DFT results

Task: estimate the r2SCAN+SOC result for YHfGe (yttrium hafnium germanide) in P4/nmm, no. 129.
Answer: unit cell volume (Z = 2) 136.8 Å³

Task: estimate the PET-OMAD-S (machine-learned potential) result for HfWNbC3 in P3m1.
Answer: volume of the unit cell 66.61 Å³ and number of formula units Z 1

Q: What does DFT (r2SCAN) give for intermetallic Zr4PtCu in I422, no. 97?
A: The unit cell volume (Z = 2) is 235.7 Å³ and the volume per atom is 19.64 Å³.

Q: What does DFT (PBEsol) give for La4PAs3 in Cmmm?
A: The volume of the conventional unit cell is 448.7 Å³ and the number of formula units Z is 2.

Q: What does DFT (r2SCAN) give for Sc3In(AsO4)4 in P-4m2, no. 115?
A: The conventional cell volume (24 atoms) is 280.1 Å³ and the volume per atom is 11.67 Å³.

Task: estimate the DFT (PBE) result for niobium phosphide in I4_1md, no. 109.
Answer: volume of the conventional unit cell (8 atoms) 127.8 Å³

Q: What does DFT (r2SCAN) give for CsRb3Ca2H8 in Amm2?
A: The unit cell volume (28 atoms) is 610.8 Å³.

Q: What does AM05 give for Ca4AsSbO in I4mm, no. 107?
A: The volume of the conventional unit cell (14 atoms) is 335.3 Å³ and the volume per atom is 23.95 Å³.